Simulation summary

Q: What does BEEF-vdW give for Li2O (space group Fm-3m)?
A: The computed band gap is 5.23 eV.
When it is measured, the band gap is 8.0 eV (single crystal).